Calculated properties

[Boltzmann equation in r²SCAN+rVV10] BaCeAs2 (Fd-3m), temperature: 300: average lattice thermal conductivity at 300 K from the Boltzmann transport equation with r2SCAN = 6.91 W m-1 K-1, κ_lat along the lowest-conductivity axis (T = 300 K, BTE, r²SCAN) = 6.91 W m-1 K-1, ratio of largest to smallest principal lattice thermal conductivity at 300 K from the phonon Boltzmann equation at the r²SCAN level = 1.00, r2SCAN BTE mode-averaged phonon linewidth normalized by frequency at 300 K = 0.67 %, r2SCAN BTE coherent share of κ_lat at 300 K = 4.93 %
[Boltzmann equation in r²SCAN+rVV10] Hg2CdZnSe4 (I-4), temperature: 300: average lattice thermal conductivity at 300 K from the Boltzmann transport equation with r2SCAN = 0.57 W m-1 K-1, κ_lat along the lowest-conductivity axis (T = 300 K, BTE, r²SCAN) = 0.56 W m-1 K-1, ratio of largest to smallest principal lattice thermal conductivity at 300 K from the phonon Boltzmann equation at the r²SCAN level = 1.03, mean fractional phonon linewidth ⟨Γ/ω⟩ at T = 300 K from vdW-corrected r²SCAN = 5.5 %, r2SCAN BTE coherent share of κ_lat at 300 K = 17.89 %
[Boltzmann equation in r²SCAN+rVV10] AuAlSnTe4 (I-4), temperature: 300: average lattice thermal conductivity at 300 K from the Boltzmann transport equation with r2SCAN = 0.88 W m-1 K-1, κ_lat along the lowest-conductivity axis (T = 300 K, BTE, r²SCAN) = 0.76 W m-1 K-1, ratio of largest to smallest principal lattice thermal conductivity at 300 K from the phonon Boltzmann equation at the r²SCAN level = 1.24, r2SCAN BTE mode-averaged phonon linewidth normalized by frequency at 300 K = 3.07 %, r2SCAN BTE coherent share of κ_lat at 300 K = 6.04 %